DFT results

O₀.₆₆₆₇Zr₀.₃₃₃₃ glass, Bi_Zr defect, mean over sites; HSE06 (remark: this method failed its lab check; a learned potential made the glass); transition level above valence band (+1/0): 1.90 eV; transition level below conduction band (+1/0): 3.31 eV; transition level above valence band (0/-1): 1.53 eV; transition level below conduction band (0/-1): 3.68 eV; transition level above valence band (-1/-2): 4.73 eV; transition level below conduction band (-1/-2): 0.48 eV
orthorhombic ZnGeN2 (Pna21), Al on Zn's site; r2SCAN with HSE06 band edges (remark: further charges may be stable); transition level above valence band (+1/0): 3.22 eV; transition level below conduction band (+1/0): 0.03 eV
orthorhombic LaInS₃ (Pnma, orthorhombic), La_In defect; HSE06 (remark: further charges may be stable); transition level above valence band (+2/0): 0.21 eV; transition level below conduction band (+2/0): 1.58 eV
rhombohedral CdGaAsS (R3m, rhombohedral), In_Cd defect; HSE06; transition level above valence band (+1/0): 1.39 eV; transition level below conduction band (+1/0): 0.00 eV
orthorhombic PbZrO₃, Pb_Zr defect; r2SCAN with HSE06 band edges; transition level above valence band (0/-2): 2.00 eV; transition level below conduction band (0/-2): 1.86 eV
cubic CaSc₂O₄ (Fd3̄m, cubic), Sc_Ca defect; HSE06 (remark: further charges may be stable); transition level above valence band (+1/0): 5.52 eV; transition level below conduction band (+1/0): 0.05 eV
orthorhombic AuAsS (Pca2₁, orthorhombic), P_S defect; r2SCAN+rVV10 with HSE06 band edges; transition level above valence band (0/-1): 0.15 eV; transition level below conduction band (0/-1): 0.70 eV
orthorhombic Ca₄MgSi₂N₆ (Fddd, orthorhombic), V_Si defect; HSE06; transition level above valence band (+2/+1): 1.24 eV; transition level below conduction band (+2/+1): 2.41 eV; transition level above valence band (+1/0): 1.64 eV; transition level below conduction band (+1/0): 2.00 eV; transition level above valence band (0/-1): 2.12 eV; transition level below conduction band (0/-1): 1.53 eV
ilmenite-type ZnGeO₃, N_O defect; r2SCAN with HSE06 band edges; transition level above valence band (0/-1): 2.39 eV; transition level below conduction band (0/-1): 2.03 eV
monoclinic Sr₂Ge₃O₈ (C2/m, monoclinic), Li_Sr defect; DD-RSH-CAM; transition level above valence band (0/-1): 2.30 eV; transition level below conduction band (0/-1): 4.17 eV
trigonal BaCa₂MgSi₂O₈ (P3̄, trigonal), V_Ba defect; r2SCAN with HSE06 band edges (remark: further charges may be stable); transition level above valence band (-1/-2): 1.83 eV; transition level below conduction band (-1/-2): 5.11 eV
ilmenite-type CaSnO₃, V_Ca defect; r2SCAN with HSE06 band edges; transition level above valence band (+2/+1): 0.85 eV; transition level below conduction band (+2/+1): 3.94 eV; transition level above valence band (-1/-2): 1.86 eV; transition level below conduction band (-1/-2): 2.93 eV
hexagonal Rb₂Zn₂AsP (P6̄m2, hexagonal), Ba_Rb defect; r2SCAN+rVV10 with HSE06 band edges; transition level above valence band (+1/0): 1.16 eV; transition level below conduction band (+1/0): 0.02 eV
monoclinic BiAsSe₃ (P2₁/m, monoclinic), V_Se defect, site 2e at 0.58 0.25 0.37; r2SCAN+rVV10 with HSE06 band edges (remark: further charges may be stable; By its imaginary polar vibration the perfect crystal would distort at 0 K, and these numbers are for the undistorted form); transition level above valence band (+2/0): 0.45 eV; transition level below conduction band (+2/0): 0.29 eV
trigonal Bi₄GeSe₇ (P3̄m1, trigonal), V_Bi defect, site 2d at 1/3 2/3 0.15; HSE06 (remark: By its imaginary polar vibration the perfect crystal would distort at 0 K, and these numbers are for the undistorted form); transition level above valence band (+1/-3): 0.30 eV; transition level below conduction band (+1/-3): 0.56 eV
tetragonal KNaSmTaO₅ (P4/nmm, tetragonal), V_O defect, site 8j at 0.02 0.02 0.67; r2SCAN with HSE06 band edges (remark: further charges may be stable; 4f levels left out); transition level above valence band (+2/+1): 3.78 eV; transition level below conduction band (+2/+1): 1.30 eV; transition level above valence band (+1/0): 3.83 eV; transition level below conduction band (+1/0): 1.25 eV
monoclinic Zn₂As₂O₇ (C2/c, monoclinic), Mo_As defect, site 8f at 0.07 0.48 0.87; r2SCAN with HSE06 band edges; transition level above valence band (+1/0): 3.20 eV; transition level below conduction band (+1/0): 0.99 eV
2H-MoS₂, O_S-V_Mo associate; r2SCAN; transition level above valence band (0/-1): -0.03 eV; transition level above valence band (-1/-2): 0.49 eV
triclinic KLi₄NbO₅ (P1̄, triclinic), Hᵢ defect; r2SCAN with HSE06 band edges (remark: further charges may be stable); transition level above valence band (+1/-1): 3.86 eV; transition level below conduction band (+1/-1): 1.73 eV
tetragonal Cd₂TeSe (I4̄2d, tetragonal), In_Cd defect; HSE06; transition level above valence band (+1/0): 1.45 eV; transition level below conduction band (+1/0): 0.01 eV
Al₀.₅N₀.₅ glass, Cᵢ defect, mean over sites; r2SCAN (remark: the same calculation in HSE06 failed its lab check in oxides; a learned potential made the glass); transition level above valence band (+2/0): 1.24 eV; transition level above valence band (0/-2): 1.85 eV; transition level above valence band (0/-3): 2.19 eV
orthorhombic Cu₃PSe₄ (Pmn2₁, orthorhombic), Zn_Cu defect, site 2a at 0 0.15 0; DD-RSH-CAM (remark: further charges may be stable); transition level above valence band (+1/-1): 1.24 eV; transition level below conduction band (+1/-1): 0.03 eV
diamond cubic Si (Fd3̄m, cubic), Se_Si-Clᵢ associate; HSE06; transition level above valence band (+1/0): 1.08 eV; transition level below conduction band (+1/0): 0.07 eV
monoclinic NaPbB₅O₉ (P2₁/c, monoclinic), V_B defect, site 4e at 0.41 0.56 0.13; r2SCAN with HSE06 band edges; transition level above valence band (+2/+1): 0.46 eV; transition level below conduction band (+2/+1): 5.48 eV; transition level above valence band (+1/0): 1.96 eV; transition level below conduction band (+1/0): 3.99 eV; transition level above valence band (0/-1): 2.21 eV; transition level below conduction band (0/-1): 3.74 eV
Hf7ZrO16 (P-1), Zr vacancy; r2SCAN with HSE06 band edges (remark: further charges may be stable); transition level above valence band (+1/0): 0.64 eV; transition level below conduction band (+1/0): 4.95 eV; transition level above valence band (0/-3): 1.76 eV; transition level below conduction band (0/-3): 3.82 eV; transition level above valence band (-3/-4): 2.00 eV; transition level below conduction band (-3/-4): 3.59 eV
rhombohedral SrTiO₃ (R3̄c, rhombohedral), Tiᵢ defect; r2SCAN with HSE06 band edges (remark: further charges may be stable; By its imaginary polar vibration the perfect crystal would distort at 0 K, and these numbers are for the undistorted form); transition level above valence band (+4/+3): 2.67 eV
tetragonal MgHgZn₂S₄ (I4̄2m, tetragonal), Li_Zn defect; r2SCAN with HSE06 band edges; transition level above valence band (+1/0): 0.25 eV; transition level below conduction band (+1/0): 2.43 eV; transition level above valence band (0/-1): 0.33 eV; transition level below conduction band (0/-1): 2.35 eV
cubic ZnS, Na_Zn-V_Zn associate; HSE06 (remark: Na_Zn–v_Zn can rearrange into a lower defect); transition level above valence band (-1/-3): 1.86 eV; transition level below conduction band (-1/-3): 1.51 eV
triclinic Bi₄Ta₂O₁₁ (P1̄, triclinic), N_O defect, site 2i at 0.09 0.61 0.12; r2SCAN with HSE06 band edges (remark: further charges may be stable); transition level above valence band (+3/-1): 1.18 eV; transition level below conduction band (+3/-1): 2.88 eV
trigonal In₂TeO₆ (P321, trigonal), N_O defect, site 6g at 0.09 0.21 0.22; HSE06; transition level above valence band (+3/+2): 0.58 eV; transition level below conduction band (+3/+2): 2.50 eV; transition level above valence band (0/-1): 2.53 eV; transition level below conduction band (0/-1): 0.56 eV
zincblende CdTe, Ru_Cd defect; DD-RSH-CAM; transition level above valence band (+2/+1): 0.16 eV; transition level below conduction band (+2/+1): 1.82 eV
monoclinic CdZn₂Te₃ (Cc, monoclinic), Hᵢ defect; r2SCAN+rVV10 with HSE06 band edges; transition level above valence band (+1/-1): 1.03 eV; transition level below conduction band (+1/-1): 0.99 eV